First-principles data

Calculations on PtI2Cl2 (Cmmm, No. 65) with DFT-HSE06 yield a calculated minimum direct band gap of 1.39 eV, a calculated energy gap including spin-orbit interaction of 1.18 eV and a calculated minimum vertical band gap in the presence of SOC of 1.29 eV. Calculations on CuRu2V3O12 (P-1, No. 2) with r²SCAN+U yield a mean atomic volume of 13 Å^3/atom. With r²SCAN+rVV10, we obtain for BaNbS4 (C2/c, No. 15) an Im ε_inter at ħω = 3 eV of 5.7 and an Im ε_inter at ħω = 5 eV of 6.7. With r²SCAN+rVV10 shifted to the HSE06 gap, we obtain for Sr2MgBr6 (P21/c, No. 14) a refractive index extrapolated to infinite wavelength of 1.86, a high-frequency relative permittivity of 3.45, a n at 589 nm of 1.89, a Δn (long-wavelength limit) of 0.013, a birefringence at 589 nm of 0.013 and a reciprocal dispersive power of 35. Calculations on La6SiAs2Se3 (C2/m, No. 12) with r²SCAN+rVV10 yield an occupied As 4s band center relative to the Fermi level of -10.47 eV, a 4p-projected electron count per As site in the occupied bands of 3.8, an occupied As 4p band center relative to the Fermi level of -2.48 eV, a 4p-projected electron count per Se site in the occupied bands of 4.5 and an occupied Se 4p band center relative to the Fermi level of -4.06 eV. With DFT-HSE06, we obtain for NbMnFeSn (F-43m, No. 216) a calculated smallest valence-to-conduction band gap at the same k-point of 1.735 eV, a reciprocal of the direction-averaged inverse hole effective mass of 0.538 m₀, a GH of 141.7 GPa, a polycrystalline Young's modulus (Hill) of 351.4 GPa, an elastic constant C11 of 406.8 GPa and an elastic constant C12 of 134.2 GPa. Calculations on cubic InP (110) on a brownmillerite Ba2In2O5 (100) substrate with r²SCAN+rVV10 yield a minimum interfacial distance of 2.05 angstrom and an interface dipole of 1.02 eV. With DFT-r2SCAN, we obtain for Cs3LiCd2F9 (P-3m1, No. 164) a mean-field estimate of the ordering temperature of 193 K, an asymptotic Curie temperature of 190 K and a bandwidth of the spin-wave dispersion of 1530 meV. Calculations on AcCrPoO6 (P-31c, No. 163) with DFT-r2SCAN yield a largest on-site spin moment (sphere-integrated) of 2.16 μ_B. With PET-OMat-S (machine-learned potential), we obtain for LiYTe2 (P3m1, No. 156) a lowest q = 0 optical phonon frequency ν_opt (minus sign if imaginary) of 71.15 1/cm. With DFT-HSE06, we obtain for Na2Ag2US4 (C2/m) a calculated minimum direct band gap of 2.39 eV. Calculations on garnet Li3Lu3Te2O12 with DFT-HSE06 yield a calculated minimum direct band gap of 5.37 eV, a calculated energy gap including spin-orbit interaction of 5.37 eV, a mass density of 7.35 g/cm3 and a formation energy with respect to competing phases of -21 meV/atom. With DFT (LDA), we obtain for Nb2CN (Pmmn) a mean atomic volume of 11 Å^3/atom. Calculations on Zr2CoZn3 (R-3m, No. 166) with DFT-r2SCAN yield a real dielectric function ε1(633 nm) of -5.5 and an imaginary dielectric function ε2(633 nm) of 18. With DFT-r2SCAN, we obtain for Ba2Pd4AuSb3 (P-4m2, No. 115) a 5s-projected electron count per Sb site in the occupied bands of 1.7, an occupied Sb 5s band center relative to the Fermi level of -9.59 eV, a 5p-projected electron count per Sb site in the occupied bands of 3.8 and an occupied Sb 5p band center relative to the Fermi level of -2.98 eV. With DFT-r2SCAN, we obtain for Hf3Co6Al2 (Im-3m, No. 229) a net magnetization of 0.4 Bohr magnetons per atom. Calculations on ZrVCu2Pb4 (P4mm, No. 99) with WC yield a D(E) averaged from about 0.2 eV below to about 0.2 eV above EF of 0.654 states/eV per atom, a degree of spin polarisation around EF of 22.99 % and a largest on-site spin moment of 2.203 μ_B. With r²SCAN+rVV10, we obtain for Au2InTe3 (Cc, No. 9) a single-crystal elastic constant C46 of -4.8 GPa. Calculations on NaBaBO3 (C2/m) with DFT-r2SCAN yield a net magnetization of 0.0 Bohr magnetons per atom. Calculations on BaUO2(PO4)F (P21/c, No. 14) with DFT-r2SCAN yield a Vzz(Ba) of 10.0 ×10²¹ V/m², a quadrupole asymmetry parameter for barium of 0.68, a magnitude of CQ(Ba) of 57.1 MHz, a highest Ba NQR frequency of 30.7 MHz, a Vzz(U) of 96.8 ×10²¹ V/m² and a quadrupole asymmetry parameter for uranium of 0.32. With DFT-r2SCAN, we obtain for wurtzite ZnSe (P63mc, No. 186) a net magnetization of 0.0 Bohr magnetons per atom. With DFT-r2SCAN, we obtain for Ca2Pd5Zn2Bi (P4/mbm, No. 127) an E_form of -0.7 eV/atom. With DFT-r2SCAN, we obtain for BaMgGa (P4/nmm, No. 129) (remark: metallic, and in good metals electrons carry most of the heat) a Wiedemann–Franz electronic thermal conductivity at 300 K of 14 W m-1 K-1, a Pugh's ratio B/G of 1.58, a longitudinal speed of sound of 3.43 km/s, a transverse wave speed cT of 2.01 km/s, a mean acoustic wave velocity of 2.23 km/s, a θ_Debye of 212 K and a κL,min of 0.42 W m-1 K-1. With DFT-r2SCAN, we obtain for Ca4Pt3Ag (R-3m, No. 166) a D(EF) of 0.22 per eV per atom. With evGW0@r²SCAN, we obtain for corundum-type In2S3 a calculated smallest valence-to-conduction band gap at the same k-point of 1.716 eV. When In2S3 (β, I41/amd) is measured, the smallest direct gap is 2.0 eV (300 K, optical). Calculations on Cd on Ga's site next to Te on P's site in zinc-blende GaP (F-43m) with DFT-HSE06 (remark: shallow levels aren't counted) yield an equilibrium charge state over the whole gap of 0 e. With r²SCAN+rVV10, we obtain for La2FeS4 (P-1) a mass density of 4.74 g/cm3, a formation energy with respect to competing phases of 66 meV/atom and an E_coh per atom of 5.57 eV/atom. Experimentally, La2FeS4 (monoclinic superstructure) has a density of 4.98 g/cm³ (X-ray density, X-ray diffraction). Calculations on Hg_i in Hg2BeTe3 (Cmc21, No. 36) (Δμ at the growth limit of lowest defect ΔHf) with r²SCAN+rVV10 with HSE06 band edges yield a formation energy at the VBM for charge state +2 of 0.85 eV, a formation energy at the VBM for charge state 0 of 1.56 eV, a formation energy at the VBM for charge state -1 of 3.33 eV and a formation energy at the VBM for charge state -2 of 4.43 eV. With r²SCAN+rVV10, we obtain for glassy Si0.7B0.24Al0.06OxNy (N/(N+O) = 0.17) (remark: a learned potential made the glass; the cells have voids) a cv (harmonic, 100 K) of 0.255 J/(g K), a cv (harmonic, 150 K) of 0.409 J/(g K), a cv (harmonic, 200 K) of 0.542 J/(g K), a cv (harmonic, 250 K) of 0.658 J/(g K), a cv (harmonic, 300 K) of 0.756 J/(g K) and a cv (harmonic, 400 K) of 0.909 J/(g K). Calculations on CuPt3O8 (R-3m, No. 166) with r²SCAN+rVV10 yield a vib. free energy (50 K) of 74 meV/atom, a vib. free energy (100 K) of 73 meV/atom, a vib. free energy (200 K) of 65 meV/atom, a vib. free energy (298 K) of 51 meV/atom, a vib. free energy (600 K) of -26 meV/atom and a vib. free energy (1000 K) of -183 meV/atom. With DFT-r2SCAN, we obtain for HfNi2As (P63/mmc) an Im ε_inter at ħω = 0.5 eV of 9.4, an Im ε_inter at ħω = 0.75 eV of 21, an Im ε_inter at ħω = 1 eV of 26, an Im ε_inter at ħω = 1.25 eV of 19, an Im ε_inter at ħω = 1.5 eV of 14 and an Im ε_inter at ħω = 2 eV of 17. Calculations on hexagonal GaTe (P63/mmc, No. 194) with r²SCAN and r²SCAN+rVV10 yield a high-frequency relative permittivity of 8.43, an ionic contribution to the dielectric constant of 1.64, a refractive index (RI) of 2.90, a birefringence magnitude of 0.414, a reflectivity below the band gap of 0.238 and an αe of 10.3 Å³ per formula unit. In the lab, GaTe (C2/m) shows an electronic permittivity of 6.2.